{"compound": "CaFe2(SeO3)4", "space_group": "P1", "method": "r2SCAN+U", "average net Bader charge per Ca atom [e]": 1.69, "average net Bader charge per Fe atom [e]": 1.99, "average net Bader charge per Se atom [e]": 2.08, "average net Bader charge per O atom [e]": -1.17}
{"compound": "NaInPu2Cl8", "space_group": "P2/m", "method": "r2SCAN+U", "average net Bader charge per Na atom [e]": 0.90, "average net Bader charge per In atom [e]": 0.83, "average net Bader charge per Pu atom [e]": 2.08, "average net Bader charge per Cl atom [e]": -0.73}
{"compound": "TiTaNb2Mo", "space_group": "P21/m", "method": "r2SCAN meta-GGA", "average net Bader charge per Ti atom [e]": 0.94, "average net Bader charge per Ta atom [e]": -0.09, "average net Bader charge per Nb atom [e]": 0.11, "average net Bader charge per Mo atom [e]": -1.07}
{"compound": "La4Pd9Al24", "space_group": "P-1", "method": "r2SCAN meta-GGA", "average net Bader charge per La atom [e]": 1.25}
{"compound": "Pb2Te3", "space_group": "C2/c", "method": "r2SCAN+rVV10", "average net Bader charge per Pb atom [e]": 0.75, "average net Bader charge per Te atom [e]": -0.50}
{"compound": "Mg16WAl12", "space_group": "R3m", "method": "r2SCAN meta-GGA", "average net Bader charge per Mg atom [e]": 1.41, "average net Bader charge per W atom [e]": -2.60, "average net Bader charge per Al atom [e]": -1.66}
{"compound": "La2Pd2Ga", "space_group": "P4/mbm", "method": "r2SCAN meta-GGA", "average net Bader charge per La atom [e]": 1.43, "average net Bader charge per Pd atom [e]": -1.12, "average net Bader charge per Ga atom [e]": -0.60}
{"compound": "RhPdCu3", "space_group": "Cm", "method": "r2SCAN meta-GGA", "average net Bader charge per Rh atom [e]": -0.19, "average net Bader charge per Pd atom [e]": -0.25, "average net Bader charge per Cu atom [e]": 0.15}
{"compound": "Ba2Pd2Si", "space_group": "Fdd2", "method": "r2SCAN meta-GGA", "average net Bader charge per Ba atom [e]": 1.17, "average net Bader charge per Pd atom [e]": -0.94, "average net Bader charge per Si atom [e]": -0.46}
{"compound": "TiMn2C", "space_group": "P4/nmm", "method": "r2SCAN meta-GGA", "average net Bader charge per Ti atom [e]": 1.71, "average net Bader charge per Mn atom [e]": 0.08, "average net Bader charge per C atom [e]": -1.86}
{"compound": "Sr2Ag7In12", "space_group": "P-6", "method": "r2SCAN meta-GGA", "average net Bader charge per Sr atom [e]": 1.41, "average net Bader charge per Ag atom [e]": -0.62, "average net Bader charge per In atom [e]": 0.12}
{"compound": "MoIr5Ga4", "space_group": "P4/mmm", "method": "r2SCAN meta-GGA", "average net Bader charge per Mo atom [e]": 0.98, "average net Bader charge per Ir atom [e]": -0.88, "average net Bader charge per Ga atom [e]": 0.86}
{"compound": "HfCo6P4", "space_group": "P-6m2", "method": "r2SCAN meta-GGA", "average net Bader charge per Hf atom [e]": 1.83, "average net Bader charge per Co atom [e]": 0.13, "average net Bader charge per P atom [e]": -0.65}
{"compound": "calcium metavanadate", "space_group": "C2/m", "method": "r2SCAN meta-GGA", "average net Bader charge per Ca atom [e]": 1.66, "average net Bader charge per V atom [e]": 2.31, "average net Bader charge per O atom [e]": -1.05}
{"compound": "Nb4GaB2P", "space_group": "P-6m2", "method": "r2SCAN meta-GGA", "average net Bader charge per Nb atom [e]": 1.28, "average net Bader charge per Ga atom [e]": -0.67, "average net Bader charge per B atom [e]": -1.61, "average net Bader charge per P atom [e]": -1.23}
{"compound": "C13H8ClNO4", "space_group": "Cc", "method": "r2SCAN+rVV10", "average net Bader charge per C atom [e]": 0.19, "average net Bader charge per H atom [e]": 0.09, "average net Bader charge per O atom [e]": -0.84, "average net Bader charge per N atom [e]": 0.38, "average net Bader charge per Cl atom [e]": -0.22}